Simulation summary

Compound & Space group & Method & Result \\
\hline
Li2U3O7(PO4)2 & I4_1/amd, tetragonal & r2SCAN meta-GGA & lithium electric field gradient (Vzz) -0.151 ×10²¹ V/m²; EFG asymmetry (Li) 0.37; unsigned quadrupole coupling constant (QCC) of Li 0.146 MHz; frequency of the uppermost Li NQR line 0.074 MHz; phosphorus electric field gradient (Vzz) 1.17 ×10²¹ V/m²; EFG asymmetry (P) 0.08 \\
cubic CsMgPO4·6H2O & - & r2SCAN meta-GGA & phosphorus electric field gradient (Vzz) 0.00 ×10²¹ V/m² \\
CsLiFe2Cl8 & C2/m, monoclinic & r2SCAN+U+rVV10 & cesium electric field gradient (Vzz) -7.56 ×10²¹ V/m²; EFG asymmetry (Cs) 0.81; unsigned quadrupole coupling constant (QCC) of Cs 0.627 MHz; frequency of the uppermost Cs NQR line 0.125 MHz; lithium electric field gradient (Vzz) -0.038 ×10²¹ V/m²; EFG asymmetry (Li) 1 \\
C13H17BO3 & P-1, triclinic & r2SCAN+rVV10 & boron electric field gradient (Vzz) 2.91 ×10²¹ V/m²; EFG asymmetry (B) 0.53; unsigned quadrupole coupling constant (QCC) of B 2.85 MHz; frequency of the uppermost B NQR line 1.49 MHz \\
URuSb & P-62m, hexagonal & r2SCAN meta-GGA & antimony electric field gradient (Vzz) 8.19 ×10²¹ V/m²; EFG asymmetry (Sb) 0.57; unsigned quadrupole coupling constant (QCC) of Sb 108 MHz; frequency of the uppermost Sb NQR line 30.6 MHz \\
ErW(CN)8·4H2O & P4/nmm, tetragonal & r2SCAN+rVV10 & hydrogen electric field gradient (Vzz) 3.52 ×10²¹ V/m²; EFG asymmetry (H) 0.14; unsigned quadrupole coupling constant (QCC) of H 0.243 MHz; frequency of the uppermost H NQR line 0.191 MHz \\
Hf3PtN & Cmcm & r2SCAN meta-GGA & nitrogen electric field gradient (Vzz) 0.57 ×10²¹ V/m²; EFG asymmetry (N) 0.78; unsigned quadrupole coupling constant (QCC) of N 0.284 MHz; frequency of the uppermost N NQR line 0.268 MHz \\
MnPt6Cu & Fm-3m, cubic & r2SCAN meta-GGA & manganese electric field gradient (Vzz) -0.43 ×10²¹ V/m²; EFG asymmetry (Mn) 0.00; unsigned quadrupole coupling constant (QCC) of Mn 3.41 MHz; frequency of the uppermost Mn NQR line 1.02 MHz; copper electric field gradient (Vzz) -0.16 ×10²¹ V/m²; EFG asymmetry (Cu) 0.00 \\
InGaSe3 & C2/m, monoclinic & r2SCAN+rVV10 & indium electric field gradient (Vzz) 11.1 ×10²¹ V/m²; EFG asymmetry (In) 0.15; unsigned quadrupole coupling constant (QCC) of In 208 MHz; frequency of the uppermost In NQR line 34.6 MHz; gallium electric field gradient (Vzz) 8.35 ×10²¹ V/m²; EFG asymmetry (Ga) 0.72 \\
LaFe10Si2 & Immm & r2SCAN meta-GGA & lanthanum electric field gradient (Vzz) 11.5 ×10²¹ V/m²; EFG asymmetry (La) 0.09; unsigned quadrupole coupling constant (QCC) of La 57.3 MHz; frequency of the uppermost La NQR line 12.3 MHz; silicon electric field gradient (Vzz) -2.44 ×10²¹ V/m²; EFG asymmetry (Si) 0.97 \\
K2ZnGeS4 & I-4 & r2SCAN+rVV10 & zinc electric field gradient (Vzz) 5.24 ×10²¹ V/m²; EFG asymmetry (Zn) 0.00; unsigned quadrupole coupling constant (QCC) of Zn 15.5 MHz; frequency of the uppermost Zn NQR line 4.64 MHz; germanium electric field gradient (Vzz) 3.70 ×10²¹ V/m²; EFG asymmetry (Ge) 0.00 \\
RbK2CdBr5 & I4/mcm & r2SCAN+rVV10 & rubidium electric field gradient (Vzz) -1.33 ×10²¹ V/m²; EFG asymmetry (Rb) 0.00; unsigned quadrupole coupling constant (QCC) of Rb 4.28 MHz; frequency of the uppermost Rb NQR line 2.14 MHz; potassium electric field gradient (Vzz) -1.62 ×10²¹ V/m²; EFG asymmetry (K) 0.25 \\
NiPt6Sb & Fmmm, orthorhombic & r2SCAN meta-GGA & nickel electric field gradient (Vzz) 4.09 ×10²¹ V/m²; unsigned quadrupole coupling constant (QCC) of Ni 16.0 MHz; frequency of the uppermost Ni NQR line 8.80 MHz; antimony electric field gradient (Vzz) 6.78 ×10²¹ V/m²; EFG asymmetry (Sb) 0.35 \\
SrPd2S4 & P21/m & r2SCAN meta-GGA & strontium electric field gradient (Vzz) -3.25 ×10²¹ V/m²; EFG asymmetry (Sr) 0.40; unsigned quadrupole coupling constant (QCC) of Sr 24.0 MHz; frequency of the uppermost Sr NQR line 3.95 MHz \\
ScRuIr2B & P4/mmm, tetragonal & r2SCAN meta-GGA & scandium electric field gradient (Vzz) 0.00 ×10²¹ V/m²; EFG asymmetry (Ru) 0.00 \\
LaPt4GaAl2 & R-3m, rhombohedral & r2SCAN meta-GGA & lanthanum electric field gradient (Vzz) -4.10 ×10²¹ V/m²; EFG asymmetry (La) 0.00; unsigned quadrupole coupling constant (QCC) of La 20.4 MHz; frequency of the uppermost La NQR line 4.38 MHz; gallium electric field gradient (Vzz) 0.73 ×10²¹ V/m²; EFG asymmetry (Ga) 0.00 \\
Sm2(CN2)NCl & Cmmm & r2SCAN meta-GGA & carbon electric field gradient (Vzz) -4.08 ×10²¹ V/m²; EFG asymmetry (C) 0.05; chlorine electric field gradient (Vzz) 1.85 ×10²¹ V/m²; EFG asymmetry (Cl) 0.32; unsigned quadrupole coupling constant (QCC) of Cl 3.65 MHz; frequency of the uppermost Cl NQR line 1.85 MHz \\
RhAu5Zn8 & I-4 & r2SCAN meta-GGA & rhodium electric field gradient (Vzz) 0.71 ×10²¹ V/m²; EFG asymmetry (Rh) 0.00 \\
SrNiSn3 & I4mm & r2SCAN meta-GGA & strontium electric field gradient (Vzz) 1.13 ×10²¹ V/m²; EFG asymmetry (Sr) 0.00; unsigned quadrupole coupling constant (QCC) of Sr 8.34 MHz; frequency of the uppermost Sr NQR line 1.39 MHz; nickel electric field gradient (Vzz) -2.00 ×10²¹ V/m²; EFG asymmetry (Ni) 0.00 \\
Sc2Pt2GaAl3 & Cm, monoclinic & r2SCAN meta-GGA & gallium electric field gradient (Vzz) 3.03 ×10²¹ V/m²; EFG asymmetry (Ga) 0.19; unsigned quadrupole coupling constant (QCC) of Ga 12.5 MHz; frequency of the uppermost Ga NQR line 6.29 MHz \\
Cs2CdI3Cl & Immm & r2SCAN+rVV10 & cesium electric field gradient (Vzz) 0.23 ×10²¹ V/m²; EFG asymmetry (Cs) 0.27; unsigned quadrupole coupling constant (QCC) of Cs 0.019 MHz; frequency of the uppermost Cs NQR line 0.004 MHz; cadmium electric field gradient (Vzz) -2.17 ×10²¹ V/m²; EFG asymmetry (Cd) 0.42 \\
YMg14Zr & Pm & r2SCAN meta-GGA & yttrium electric field gradient (Vzz) -0.96 ×10²¹ V/m²; EFG asymmetry (Y) 0.34; zirconium electric field gradient (Vzz) -3.45 ×10²¹ V/m²; EFG asymmetry (Zr) 0.93; unsigned quadrupole coupling constant (QCC) of Zr 14.7 MHz; frequency of the uppermost Zr NQR line 3.93 MHz \\
CaYCuS3 & Cmcm, orthorhombic & r2SCAN meta-GGA & calcium electric field gradient (Vzz) -1.62 ×10²¹ V/m²; EFG asymmetry (Ca) 0.76; unsigned quadrupole coupling constant (QCC) of Ca 1.60 MHz; frequency of the uppermost Ca NQR line 0.322 MHz; yttrium electric field gradient (Vzz) 2.70 ×10²¹ V/m²; EFG asymmetry (Y) 0.29 \\
CaAg2Ge & Cmc2_1, orthorhombic & r2SCAN meta-GGA & calcium electric field gradient (Vzz) 1.19 ×10²¹ V/m²; EFG asymmetry (Ca) 0.16; unsigned quadrupole coupling constant (QCC) of Ca 1.18 MHz; frequency of the uppermost Ca NQR line 0.252 MHz; germanium electric field gradient (Vzz) -4.60 ×10²¹ V/m²; EFG asymmetry (Ge) 0.91 \\
CaRu4P12 & Im-3, cubic & r2SCAN meta-GGA & calcium electric field gradient (Vzz) 0.00 ×10²¹ V/m²; ruthenium electric field gradient (Vzz) 9.71 ×10²¹ V/m²; EFG asymmetry (Ru) 0.00; unsigned quadrupole coupling constant (QCC) of Ru 108 MHz; frequency of the uppermost Ru NQR line 32.4 MHz; phosphorus electric field gradient (Vzz) -4.86 ×10²¹ V/m² \\
CaY2Si2 & P4/mbm, tetragonal & r2SCAN meta-GGA & calcium electric field gradient (Vzz) 0.66 ×10²¹ V/m²; EFG asymmetry (Ca) 0.00; unsigned quadrupole coupling constant (QCC) of Ca 0.651 MHz; frequency of the uppermost Ca NQR line 0.139 MHz; yttrium electric field gradient (Vzz) 3.43 ×10²¹ V/m²; EFG asymmetry (Y) 0.62 \\
Tl2AgInBr6 & P2_1/c, monoclinic & r2SCAN+rVV10 & thallium electric field gradient (Vzz) -3.57 ×10²¹ V/m²; EFG asymmetry (Tl) 0.52; silver electric field gradient (Vzz) -1.40 ×10²¹ V/m²; EFG asymmetry (Ag) 0.26; indium electric field gradient (Vzz) 1.25 ×10²¹ V/m²; EFG asymmetry (In) 0.55 \\
Fr2Li2SiO4 & P-1 & r2SCAN meta-GGA & silicon electric field gradient (Vzz) -1.77 ×10²¹ V/m²; EFG asymmetry (Si) 0.99 \\
CaIr2Ga5 & Immm, orthorhombic & r2SCAN meta-GGA & calcium electric field gradient (Vzz) 3.55 ×10²¹ V/m²; EFG asymmetry (Ca) 0.36; unsigned quadrupole coupling constant (QCC) of Ca 3.51 MHz; frequency of the uppermost Ca NQR line 0.742 MHz \\
PbYCuSe3 & Cmcm, orthorhombic & r2SCAN meta-GGA & lead electric field gradient (Vzz) -8.96 ×10²¹ V/m²; EFG asymmetry (Pb) 0.54; yttrium electric field gradient (Vzz) 0.86 ×10²¹ V/m²; EFG asymmetry (Y) 0.56; copper electric field gradient (Vzz) 1.17 ×10²¹ V/m²; EFG asymmetry (Cu) 0.51 \\
Cs3SbS3 & P2_13, cubic & r2SCAN+rVV10 & antimony electric field gradient (Vzz) -26.3 ×10²¹ V/m²; EFG asymmetry (Sb) 0.00; unsigned quadrupole coupling constant (QCC) of Sb 345 MHz; frequency of the uppermost Sb NQR line 104 MHz; sulfur electric field gradient (Vzz) 14.8 ×10²¹ V/m²; EFG asymmetry (S) 0.11 \\
Cu2CoSnSe4 (copper cobalt tin selenide) & I-4, tetragonal & r2SCAN meta-GGA & selenium electric field gradient (Vzz) 24.7 ×10²¹ V/m²; EFG asymmetry (Se) 0.08 \\